| compound | space group | case | functional | remark | result |
|---|---|---|---|---|---|
| In4As3N | Pm-3m | - | SevenNet-0 (machine-learned potential) | doubtful: the cell and its end members may not have kept one structure | InN–InAs mixing energy (Fm-3m endmembers as reference) 292.1 meV/atom |
| orthorhombic Ba1 O7 Te2 Zn1 | Ama2, no. 40 | - | r2SCAN meta-GGA | - | formation energy relative to the convex hull 0.0 meV/atom; energy of cohesion 4.24 eV/atom; mass density 6.03 g/cm3; formation energy per atom including spin-orbit coupling -1.687 eV/atom |
| rhombohedral Cu3 La1 S3(11-20) | R-3c, no. 167 | - | r2SCAN+rVV10 | - | surface formation energy 0.71 J m⁻² |
| trigonal Bi2 In1 Te3 | P-3m1, no. 164 | - | r2SCAN+rVV10 | - | ΔHf -0.26 eV/atom |
| orthorhombic Ag1 Co1 Ga4 Sc2 | Amm2, no. 38 | - | r2SCAN meta-GGA | - | Sc 3d partial density of states at the Fermi level per eV per Sc atom 0.62; Co 3d partial density of states at the Fermi level per eV per Co atom 0.95; Ag 4d partial density of states at the Fermi level per eV per Ag atom 0.050; Ga 4s partial density of states at the Fermi level per eV per Ga atom 0.020; Ga 4p partial density of states at the Fermi level per eV per Ga atom 0.21 |
| monoclinic Al1 In5 | Cm, no. 8 | - | r2SCAN meta-GGA | - | real dielectric function ε1(633 nm) -40; imaginary relative permittivity (2nk) at 633 nm 21 |
| cubic B6 Ni21 U2 | Fm-3m, no. 225 | - | r2SCAN meta-GGA | - | mean atoms-in-molecules (AIM) charge on U 1.25 e; mean atoms-in-molecules (AIM) charge on Ni -0.03 e; mean atoms-in-molecules (AIM) charge on B -0.31 e |
| monoclinic Au4 Rb5 | P21/c, no. 14 | - | r2SCAN meta-GGA | - | mean atoms-in-molecules (AIM) charge on Rb 0.73 e; mean atoms-in-molecules (AIM) charge on Au -0.92 e |
| triclinic Au1 Ce1 I6 | P-1, no. 2 | - | r2SCAN+rVV10 | - | ΔHf -0.77 eV/atom |
| orthorhombic Br2 Ca1 Cl1 Cs1 | Cmmm, no. 65 | - | r2SCAN meta-GGA | - | ΔHf -2.45 eV/atom |
| monoclinic As1 F1 O1 | Cc, no. 9 | substitutional Si impurity at the As site, sublattice concentration 1/12 | r2SCAN+rVV10 | doubtful: differences from other cells or methods may come from unequal k-meshes, smearings or other settings | highest spin magnetic moment among all atomic sites 0.144 Bohr magnetons |
| cubic Ga4 Mn1 | Im-3m, no. 229 | [110], [001] shear strain component = +1.5% | v2-sregTM | not the ground state | magnetic moment per atom 0.16 μB/atom |
| cubic Ga1 Ru2 Zr1 | Fm-3m, no. 225 | - | r2SCAN meta-GGA | - | CIELAB lightness L* 77; a* value -6; b* coordinate in CIELAB colour space 12; C* (CIELAB color) 13 |
| tetragonal Ge2 Pd1 Si1 Sr1 | I4mm, no. 107 | - | r2SCAN meta-GGA | - | palladium 4d occupation number per atom 9.3; centre of gravity of the occupied Pd 4d states with respect to the Fermi energy -3.89 eV; germanium 4s occupation number per atom 1.6; centre of gravity of the occupied Ge 4s states with respect to the Fermi energy -8.27 eV; germanium 4p occupation number per atom 2.8; centre of gravity of the occupied Ge 4p states with respect to the Fermi energy -3.39 eV |
| monoclinic As4 Hf1 Ni3 Pd1 Ti1 Zr1 | Pm, no. 6 | - | r2SCAN meta-GGA | - | (ρλ)_max (worst transport axis) 289 ×10⁻¹⁶ Ω m² |
| orthorhombic As3 Ge1 Mn4 | Pmm2, no. 25 | - | r2SCAN meta-GGA | - | d ln μ/d ln V of the magnetic moment μ 0.84; bulk modulus of elasticity 67.2 GPa |
| trigonal Cd3 Mg1 S1 Se3 | P3m1, no. 156 | - | WC | doubtful: it includes the strain energy of another functional's geometry | ΔHf -0.74 eV/atom |
| monoclinic Br3 Cd1 P1 Zn2 | Pm, no. 6 | - | r2SCAN+rVV10 shifted to the HSE06 gap | - | principal index of refraction at λ = 589 nm with vibration direction 23° from c 2.24; refractive index along the b axis at 589 nm 2.26; 589 nm refractive index along an indicatrix axis inclined at 23° to a 2.28 |
| orthorhombic N1 Nb1 O3 Sr2 | Cmcm, no. 63 | - | r2SCAN + spin-orbit coupling | The undoped crystal's own electrons and holes change the coefficient by 10 μV/K or more up to 10¹⁸ per cm³ at 900 K, and the second set's often at heavier doping and lower temperature too. Those values hang on the gap, and on giving electrons and holes the same relaxation time. r2SCAN usually makes a gap too narrow. HSE06 gives these bands a gap of 1.52 eV | intrinsic Seebeck coefficient at 600 K -229 μV/K; intrinsic Seebeck coefficient at 900 K -173 μV/K |
| rhombohedral PtTe (0001) grown on tetragonal ZrO2 (001) | - | - | r2SCAN+rVV10 | - | shortest interatomic distance across the interface 3.08 Å; interface dipole Δ -0.62 eV |
| Cr3Pt | Pm-3m | - | SevenNet-l3i5 (machine-learned potential) | - | ΔHf 0.01 eV/atom |
| orthorhombic Al3 Ta2 | Cmcm, no. 63 | - | r2SCAN meta-GGA | - | mass density 9.064 g/cm3; average nearest-neighbour interatomic distance 2.644 Å; a-axis length 2.823 Å; lattice parameter b 25.82 Å; lattice parameter c 4.453 Å; first-shell ⟨d⟩ at the Al site 2.576 Å |
| orthorhombic Ca2 Ga1 In1 Te5 | Cmc21, no. 36 | - | r2SCAN+rVV10 shifted to the HSE06 gap | - | calculated onset energy in excess of the band gap Eg 0.23 eV; energy at which direct absorption first reaches 10 per micrometre 1.82 eV; α_direct at λ = 589 nm 17 per μm; maximum theoretical PV efficiency for a 0.5-micrometer-thick absorber (direct absorption only) 25.3 % |
| tetragonal Au5 Ba2 Ge2 | P4/mmm, no. 123 | - | r2SCAN meta-GGA | - | electronic DOS at the Fermi energy 0.34 per eV per atom |
| Al1 Cu1 Mg2 | - | thin (0001)-oriented layer, ca. 13 Å thick, in the ordered crystal's own setting | r2SCAN meta-GGA | - | calculated electronic band gap 0.00 eV |
| tetragonal F1 Fe1 O1 | I41/a, no. 88 | - | r2SCAN+U shifted to the HSE06 gap | - | refractive index n (λ → ∞) 1.98; electronic dielectric constant 3.92; refractive index n (λ = 589 nm) 2.06; long-wavelength refractive-index anisotropy 0.017; birefringence at a wavelength of 589 nm 0.011; Abbe number Vd 16 |
| trigonal Hg4 S1 Se2 Te1 | P3m1, no. 156 | - | r2SCAN meta-GGA | - | lowest ω_opt(Γ) (< 0 if imaginary) 15.04 cm⁻¹ |
| hexagonal Cu1 La1 Pd1 | P-6m2, no. 187 | - | r2SCAN meta-GGA | - | mean Bader basin volume V_Bader of La 22.2 Å3; mean Bader basin volume V_Bader of Pd 24.2 Å3; mean Bader basin volume V_Bader of Cu 18.4 Å3 |
| Nb3Se | Pm-3n | - | WC | - | calculated electronic band gap 0.00 eV |
| monoclinic Ba2 Ge1 Se2 Te2 | P21/m, no. 11 | - | r2SCAN+rVV10 | - | high-frequency edge of the phonon DOS 281 cm⁻¹; highest zone-center longitudinal optical phonon frequency 281 cm⁻¹; average phonon wavenumber 111 cm⁻¹; Debye temperature from the mean lattice vibrational frequency 213 K; widest gap in the phonon density of states 54 cm⁻¹; vibrational zero-point energy 20.7 meV/atom |
| huntite-type LaFe3(BO3)4 | - | - | r2SCAN+U | - | ratio of bulk modulus to shear modulus 3.23; longitudinal acoustic velocity 7.51 km/s; shear-wave speed cs 3.52 km/s; mean sound velocity vm 3.96 km/s; T_Debye 542 K; minimum lattice thermal conductivity κ_min 1.7 W/m-K |
| monoclinic Fe2 Mn9 N8 | C2/m, no. 12 | - | r2SCAN meta-GGA | - | ΔHf -0.47 eV/atom |